First-principles data

compound & symmetry & functional & remark & result \\
\hline
SrGeTeO6 & P312 & r2SCAN & - & unit cell volume (9 atoms) 121.6 Å³; volume per atom 13.51 Å³ \\
BaBe$_{2}$P$_{2}$ & I4/mmm, tetragonal & PBE & - & unit cell volume (Z = 2) 180.3 Å³ \\
Ce$_{6}$PaO$_{12}$ & R$\bar{3}$, rhombohedral & r2SCAN+U & - & unit cell volume (hexagonal axes) 909.7 Å³; number of formula units Z 3 \\
WTiSiGe & Pmm2, orthorhombic & r2SCAN & - & unit cell volume (8 atoms) 120.9 Å³ \\
HfWN$_{2}$ & P$\bar{6}$, hexagonal & PBEsol & - & unit cell volume 136.7 Å³; number of atoms in the cell 12 \\
MgAuZn$_{2}$ & P4/mmm, tetragonal & HSE06 & - & unit cell volume 65.64 Å³; number of atoms in the cell 4 \\
Ca3RhGa3 & Cmcm & r2SCAN & - & unit cell volume 633.6 Å³; number of formula units Z 4 \\
LiGe & I4mm, tetragonal & r2SCAN & - & unit cell volume (4 atoms) 67.88 Å³; volume per atom 16.97 Å³ \\
TaWS4 & P-3m1 & PBE+D3(BJ) & - & unit cell volume (Z = 2) 217.3 Å³ \\
Ba3AmTa2O9 & P-3m1 & r2SCAN & - & unit cell volume 230.4 Å³; number of formula units Z 1; volume per atom 15.36 Å³ \\
LuNa$_{2}$GaS$_{4}$ & I$\bar{4}$, tetragonal & HSE06 & - & unit cell volume 420.0 Å³; number of atoms in the cell 16 \\
BaLa2Hg6 & P6/mmm & r2SCAN & - & unit cell volume 250.2 Å³; number of formula units Z 1; volume per atom 27.80 Å³ \\
MgTa$_{2}$O$_{6}$ & P$\bar{4}$2$_{1}$m, tetragonal & SevenNet-0 (machine-learned potential) & - & unit cell volume 214.4 Å³; number of formula units Z 2 \\
Na$_{6}$CrNi$_{5}$O$_{12}$ & P$\bar{1}$, triclinic & PBE+U & - & unit cell volume 247.9 Å³; number of formula units Z 1 \\
Pt$_{2}$CuAl & I4/mmm, tetragonal & r2SCAN & - & unit cell volume 110.0 Å³; number of atoms in the cell 8; volume per atom 13.76 Å³ \\
LaCo$_{2}$BGe & I4mm, tetragonal & r2SCAN & - & unit cell volume (10 atoms) 152.7 Å³ \\
In3P2Sb & Imm2 & PBE+D4 & - & unit cell volume 343.5 Å³; number of formula units Z 2; volume per atom 28.63 Å³ \\
MgTiO$_{3}$ & P4mm, tetragonal & LDA & - & unit cell volume (5 atoms) 58.62 Å³ \\
hexagonal close-packed Li & - & MEAM (force field) & - & unit cell volume 42.52 Å³; number of atoms in the cell 2 \\
Ba$_{8}$RhAg$_{6}$ & R$\bar{3}$, rhombohedral & r2SCAN & - & unit cell volume (hexagonal axes) 1773 Å³; number of formula units Z 3 \\
Y2PdPtGa4Al8 & I4/mmm & SevenNet-l3i5 (machine-learned potential) & - & unit cell volume 595.1 Å³; number of formula units Z 2 \\
Hg$_{2}$GeSiBi$_{4}$ & I$\bar{4}$, tetragonal & r2SCAN+SOC & - & unit cell volume 557.7 Å³; number of formula units Z 2 \\
TiMn & Pm-3m & PBE & - & unit cell volume (2 atoms) 26.78 Å³; volume per atom 13.39 Å³ \\
Fe$_{3}$Co$_{2}$Pd & Cmmm, orthorhombic & EAM (force field) & doubtful: it relaxed to a cell whose proportions differ from the given one's by over 8% & unit cell volume 143.3 Å³; number of atoms in the cell 12 \\
chalcopyrite MgSiAs$_{2}$ & - & PBEsol & - & unit cell volume 374.1 Å³; number of atoms in the cell 16 \\
RuCoIrSi6 & P3m1 & PBE & - & unit cell volume 130.5 Å³; number of atoms in the cell 9 \\
LiHoRh$_{2}$ & Fm$\bar{3}$m, cubic & r2SCAN & - & unit cell volume 253.9 Å³; number of atoms in the cell 16 \\
YCo$_{2}$Sb$_{2}$ & I4/mmm, tetragonal & r2SCAN & - & unit cell volume 192.8 Å³; number of atoms in the cell 10 \\
TaNbRuPt & Pmmm, orthorhombic & r2SCAN & - & unit cell volume 63.68 Å³; number of formula units Z 1 \\
AgCrSe$_{2}$ & R3m, rhombohedral & r2SCANh & - & unit cell volume (hexagonal axes, 12 atoms) 254.2 Å³ \\
BaAu$_{2}$HfS$_{4}$ & I222, orthorhombic & PBEsol & - & unit cell volume (16 atoms) 397.4 Å³ \\
CdZn3Se4 & Amm2 & MACE-MPA-0 (machine-learned potential) & - & unit cell volume 404.4 Å³; number of formula units Z 2 \\